DFT results

At the r2SCAN level, intermetallic ScPdPtAl (#216) shows a wavelength (dip in reflectance) of 400 nm and a reflectance (dip in reflectance) of 27 %.
At the r2SCAN level, intermetallic Y₄ScIn₂ (#166) shows a wavelength (dip in reflectance) of 440 nm and a reflectance (dip in reflectance) of 40 %.
At the r2SCAN level, intermetallic MgMoRh₆ (#123) shows a wavelength (dip in reflectance) of 720 nm and a reflectance (dip in reflectance) of 68 %.
At the r²SCAN+rVV10 level, intermetallic SrRhSn (#129) shows a wavelength (dip in reflectance) of 500 nm and a reflectance (dip in reflectance) of 41 %.
At the r2SCAN level, intermetallic Ca₃LaMg₄ (#123) shows a wavelength (dip in reflectance) of 390 nm and a reflectance (dip in reflectance) of 54 %.
According to r²SCAN+rVV10, SrAg₂Sb₂ (strontium silver antimonide) (#129) has a wavelength (dip in reflectance) of 660 nm and a reflectance (dip in reflectance) of 30 %.
At the r2SCAN level, PdGaO₂ (palladium gallium oxide) (#166) shows a wavelength (dip in reflectance) of 400 nm and a reflectance (dip in reflectance) of 7 %.
According to r2SCAN, HfTiC (hafnium titanium carbide) (#12) has a wavelength (dip in reflectance) of 390 nm and a reflectance (dip in reflectance) of 35 %.
According to r2SCAN, intermetallic SrZn₂Sn₂ (#139) has a wavelength (dip in reflectance) of 550 nm and a reflectance (dip in reflectance) of 53 %.
According to r2SCAN, intermetallic Rh₃Pd₂ (#166) has a wavelength (dip in reflectance) of 430 nm and a reflectance (dip in reflectance) of 74 %.
According to r2SCAN, intermetallic LaNi₂In₃ (#191) has a wavelength (dip in reflectance) of 440 nm and a reflectance (dip in reflectance) of 41 %.
At the r2SCAN level, CaIr₄Ge₆ (calcium iridium germanide) (#121) shows a wavelength (dip in reflectance) of 410 nm and a reflectance (dip in reflectance) of 45 %.
According to r2SCAN, VFeAl (I4mm) has a wavelength (dip in reflectance) of 570 nm and a reflectance (dip in reflectance) of 49 %.
According to r2SCAN, intermetallic RhGaAl₂ (#63) has a wavelength (dip in reflectance) of 500 nm and a reflectance (dip in reflectance) of 49 %.
According to r2SCAN, intermetallic HfRh₃Ga₂ (#164) has a wavelength (dip in reflectance) of 470 nm and a reflectance (dip in reflectance) of 39 %.
According to r²SCAN+rVV10, La4PSe3 (Cmmm) has a wavelength (dip in reflectance) of 620 nm and a reflectance (dip in reflectance) of 8 %.